orthorhombic La2OS2 in #62 by r2SCAN → highest polar longitudinal frequency 475 cm-1
triclinic C12H14O5S in #2 by r2SCAN+rVV10 → electrons per atom (filled shells, S 3p) 1.4, band centre from the valence band top (filled shells, S 3p) -6.70 eV
La2WO6 in Pmn21, neutral O vacancy, site 2a at 0 0.01 0.54, O-rich by r2SCAN → unrelaxed formation energy 5.86 eV, change of net moment 0.0 μB
triclinic C22H24Er2O16 in #2 by r2SCAN+rVV10 → hole mass (at 10° from a) 2.7 m_e, hole mass (at 7° from c) 8.4 m_e
rhombohedral bismuth aluminum chromium oxide (Bi2AlCrO6) in #146 by r2SCAN+U → calculated band gap 2.75 eV
Y2PdSi2 in C2/m, (010) surface, ending in Y2PdSi2 over Y2PdSi2 by r2SCAN → outer atoms move out from slab middle (Y) -0.05 Å, outer atoms move out from slab middle (Pd) -0.17 Å
tetragonal copper zinc gallium telluride (CuZn2GaTe4) in #121, evaluated at temperature T = 600 K by r2SCAN+rVV10 → frequency below which heat is carried (50%) 33 cm-1, frequency below which heat is carried (90%) 75 cm-1
P63/mmc WSe2(0001) on P63/mmc LiNbO2(0001) by r2SCAN+rVV10 with HSE06 band edges → valence offset (film less substrate) -1.03 eV, conduction offset (film less substrate) -1.98 eV
VS2/monolayer PdSe2 junction by r2SCAN+rVV10 → unrelaxed work of separation 0.291 J/m², spacing 3.11 Å, work function of the contact 5.67 eV, change of vacuum level on adding the sheet -0.294 eV
orthorhombic Fe-Co-Al compound Fe5Co6Al (011) in #71, top layer Fe, then Co and Al by r2SCAN → work function 4.02 eV
tetragonal copper cadmium tin telluride (Cu2CdSnTe4) in #121, ε_[001] = +1.6%, uniaxial by PBEsol → calculated band gap 0.00 eV
Ni2CuAl3 in P4/mmm, (100) surface, ending in half a plane of Ni2Cu over 3 Al by r2SCAN → surface energy 2.26 J/m2
monoclinic strontium platinum germanide (Sr3PtGe3) in #12 by r2SCAN → nearest neighbours (Pt–Ge) 2.56 Å, nearest neighbours (Ge–Ge) 2.62 Å, nearest neighbours (Sr–Ge) 3.17 Å
cubic Ti-W compound TiW3 (111) in #225, top layer half a plane of Ti, then W by r2SCAN → work function 3.79 eV
hexagonal W-Mn compound WMn2 in #194 by r2SCAN → magnetic moment 0.00 μB/atom
monoclinic scandium molybdenum oxide (ScMo2O6) in #14, (10-1) facet by r2SCAN → surface energy 1.02 J/m2
Ti2CN in Pmmn by PBEsol → resistivity at 300 K 13.0 μΩ cm
rhombohedral CaGeF6 in #148 by r2SCAN → rms displacement along one axis at 298 K (Ca) 0.112 Å, rms displacement along one axis at 298 K (Ge) 0.100 Å, rms displacement along one axis at 298 K (F) 0.147 Å
trigonal sodium strontium lanthanum hydride (NaSrLaH6) in #143 by r2SCAN → nearest neighbours (Na–H) 2.35 Å, nearest neighbours (La–H) 2.38 Å, nearest neighbours (Sr–H) 2.49 Å
hexagonal europium perchlorate in #176 by r2SCAN → field gradient Vzz (Cl) -2.96 ×10²¹ V/m², field gradient's asymmetry (Cl) 0.14, quadrupole coupling size (Cl) 5.84 MHz, highest NQR line (Cl) 2.93 MHz
triclinic C12H12Br6N6Re in #2 by r2SCAN+rVV10 → electron density of states mass 7.6 m_e, effective density of conduction states at 300 K 5.3e+20 per cm³, distance to the next conduction band of its spin 0.00 eV, hole density of states mass 13 m_e, effective density of valence states at 300 K 1.2e+21 per cm³, distance to the next valence band of its spin 0.08 eV
trigonal lead yttrium plutonium oxide (PbYPuO6) in #163 by r2SCAN+U → energy above hull 199 meV/atom, density 7.31 g/cm³
monoclinic HgCu2SiTeS3 in #8, electron carriers by r2SCAN+SOC (remark: The undoped crystal's own electrons and holes change the coefficient by 10 μV/K or more up to 10¹⁸ per cm³ at 600 K and up to 10¹⁹ at 900 K, and the second set's often at heavier doping and lower temperature too. Those values hang on the gap, and on giving electrons and holes the same relaxation time. r2SCAN usually makes a gap too narrow. HSE06 gives these bands a gap of 1.21 eV) → highest power factor over relaxation time (300 K) 3.8 ×10¹⁰ W/(m K² s), highest power factor over relaxation time (600 K) 13 ×10¹⁰ W/(m K² s), highest power factor over relaxation time (900 K) 26 ×10¹⁰ W/(m K² s)
monoclinic C3H5KO4 in #14 by r2SCAN+rVV10 → nearest neighbours (H–O) 0.98 Å, nearest neighbours (H–C) 1.09 Å, nearest neighbours (C–O) 1.25 Å, nearest neighbours (K–O) 2.67 Å